Task: estimate the DFT (r2SCAN) result for tetragonal Sn<sub>6</sub>Pd<sub>4</sub>Sr in I-42m.
Answer: bulk resistivity times mean free path along the axis where the product is largest 22.1 ×10⁻¹⁶ Ω m²

Q: What does r2SCAN+rVV10 give for orthorhombic palladium diselenide (PdSe<sub>2</sub>) in Cmce?
A: The bulk resistivity times mean free path along the axis where the product is largest is 53.7 ×10⁻¹⁶ Ω m².